Calculated properties

When LaYO2Se (space group P21/m) is calculated with r²SCAN + spin-orbit coupling, the spin-splitting energy ΔE (VB) is 0.00 meV, the VB spin-splitting coefficient α is 0.00 eV Å, the conduction-electron spin splitting is 0.00 meV and the conduction band spin splitting parameter αc is 0.00 eV Å.
We ran r²SCAN + spin-orbit coupling on RbPaSe2S (space group P4/mmm) and found that its spin-splitting energy ΔE (VB) is 0.00 meV, its VB spin-splitting coefficient α is 0.00 eV Å, its conduction-electron spin splitting is 0.00 meV and its conduction band spin splitting parameter αc is 0.00 eV Å.
When C10H11N3O2 (space group P-1) is calculated with r²SCAN + spin-orbit coupling, the spin-splitting energy ΔE (VB) is 0.00 meV, the VB spin-splitting coefficient α is 0.00 eV Å, the conduction-electron spin splitting is 0.00 meV and the conduction band spin splitting parameter αc is 0.00 eV Å.
When Na2BaPbCl6 (space group R3) is calculated with r²SCAN + spin-orbit coupling, the spin-splitting energy ΔE (VB) is 16 meV, the conduction-electron spin splitting is 44 meV and the conduction band spin splitting parameter αc is 0.28 eV Å.
When C14H11ClN2OS (space group P-1) is calculated with r²SCAN + spin-orbit coupling, the spin-splitting energy ΔE (VB) is 0.00 meV, the VB spin-splitting coefficient α is 0.00 eV Å, the conduction-electron spin splitting is 0.00 meV and the conduction band spin splitting parameter αc is 0.00 eV Å.
We ran r²SCAN + spin-orbit coupling on GaGeI3 (space group Cmcm) and found that its spin-splitting energy ΔE (VB) is 0.00 meV, its VB spin-splitting coefficient α is 0.00 eV Å, its conduction-electron spin splitting is 0.00 meV and its conduction band spin splitting parameter αc is 0.00 eV Å.
When C10H7Cu3I2N2S (space group C2/m) is calculated with r²SCAN + spin-orbit coupling, the spin-splitting energy ΔE (VB) is 0.00 meV, the VB spin-splitting coefficient α is 0.00 eV Å, the conduction-electron spin splitting is 0.00 meV and the conduction band spin splitting parameter αc is 0.00 eV Å.
When Sr2SnO4 (space group Pbam) is calculated with r²SCAN + spin-orbit coupling, the spin-splitting energy ΔE (VB) is 0.00 meV, the VB spin-splitting coefficient α is 0.00 eV Å, the conduction-electron spin splitting is 0.00 meV and the conduction band spin splitting parameter αc is 0.00 eV Å.
We ran r²SCAN + spin-orbit coupling on Cs3Pb2(CO3)3I (space group C2/m) and found that its spin-splitting energy ΔE (VB) is 0.00 meV, its VB spin-splitting coefficient α is 0.00 eV Å, its conduction-electron spin splitting is 0.00 meV and its conduction band spin splitting parameter αc is 0.00 eV Å.
When K6SBr2Cl2 (space group C2/m) is calculated with r²SCAN + spin-orbit coupling, the spin-splitting energy ΔE (VB) is 0.00 meV, the VB spin-splitting coefficient α is 0.00 eV Å, the conduction-electron spin splitting is 0.00 meV and the conduction band spin splitting parameter αc is 0.00 eV Å.
We ran r²SCAN + spin-orbit coupling on Na2ThAs2 (space group P-3m1) and found that its spin-splitting energy ΔE (VB) is 0.00 meV, its VB spin-splitting coefficient α is 0.00 eV Å, its conduction-electron spin splitting is 0.00 meV and its conduction band spin splitting parameter αc is 0.00 eV Å.
We ran r²SCAN + spin-orbit coupling on lithium tetraiodoaluminate (space group I-4) and found that its spin-splitting energy ΔE (VB) is 0.00 meV, its VB spin-splitting coefficient α is 0.07 eV Å and its conduction-electron spin splitting is 0.00 meV.
We ran r²SCAN + spin-orbit coupling on CsCeAgS3 (space group Cmcm) and found that its spin-splitting energy ΔE (VB) is 0.00 meV, its VB spin-splitting coefficient α is 0.00 eV Å, its conduction-electron spin splitting is 0.00 meV and its conduction band spin splitting parameter αc is 0.00 eV Å.
When Fr5HBr4 (space group I4/mmm) is calculated with r²SCAN + spin-orbit coupling, the spin-splitting energy ΔE (VB) is 0.00 meV, the VB spin-splitting coefficient α is 0.00 eV Å, the conduction-electron spin splitting is 0.00 meV and the conduction band spin splitting parameter αc is 0.00 eV Å.
When Ca2La2MgTi3O12 (space group P1) is calculated with r²SCAN + spin-orbit coupling, the spin-splitting energy ΔE (VB) is 0.00 meV and the conduction-electron spin splitting is 0.00 meV.
We ran r²SCAN + spin-orbit coupling on LuO(NO3) (space group Aem2) and found that its spin-splitting energy ΔE (VB) is 2 meV and its conduction-electron spin splitting is 0.00 meV.
We ran r²SCAN + spin-orbit coupling on Mg3As2 (space group R-3c) and found that its spin-splitting energy ΔE (VB) is 0.00 meV, its VB spin-splitting coefficient α is 0.00 eV Å, its conduction-electron spin splitting is 0.00 meV and its conduction band spin splitting parameter αc is 0.00 eV Å.
When C13H8Cl2N6O2 (space group P-1) is calculated with r²SCAN + spin-orbit coupling, the spin-splitting energy ΔE (VB) is 0.00 meV, the VB spin-splitting coefficient α is 0.00 eV Å, the conduction-electron spin splitting is 0.00 meV and the conduction band spin splitting parameter αc is 0.00 eV Å.
When K2Ca(SeO3)2 (space group R-3m) is calculated with r²SCAN + spin-orbit coupling, the spin-splitting energy ΔE (VB) is 0.00 meV, the VB spin-splitting coefficient α is 0.00 eV Å, the conduction-electron spin splitting is 0.00 meV and the conduction band spin splitting parameter αc is 0.00 eV Å.
We ran r²SCAN + spin-orbit coupling on BaCdCl4 (space group P4/nbm) and found that its spin-splitting energy ΔE (VB) is 0.00 meV, its VB spin-splitting coefficient α is 0.00 eV Å, its conduction-electron spin splitting is 0.00 meV and its conduction band spin splitting parameter αc is 0.00 eV Å.
When C12H19NO3 (space group P1) is calculated with r²SCAN + spin-orbit coupling, the spin-splitting energy ΔE (VB) is 0.00 meV and the conduction-electron spin splitting is 0.00 meV.
We ran r²SCAN + spin-orbit coupling on K6Si2OS6 (space group P21/c) and found that its spin-splitting energy ΔE (VB) is 0.00 meV, its VB spin-splitting coefficient α is 0.00 eV Å, its conduction-electron spin splitting is 0.00 meV and its conduction band spin splitting parameter αc is 0.00 eV Å.
When Ba2Mg(BO3)2 (space group R-3m) is calculated with r²SCAN + spin-orbit coupling, the spin-splitting energy ΔE (VB) is 0.00 meV, the VB spin-splitting coefficient α is 0.00 eV Å, the conduction-electron spin splitting is 0.00 meV and the conduction band spin splitting parameter αc is 0.00 eV Å.
When RaSr3Cl8 (space group I4/mmm) is calculated with r²SCAN + spin-orbit coupling, the spin-splitting energy ΔE (VB) is 0.00 meV, the VB spin-splitting coefficient α is 0.00 eV Å, the conduction-electron spin splitting is 0.00 meV and the conduction band spin splitting parameter αc is 0.00 eV Å.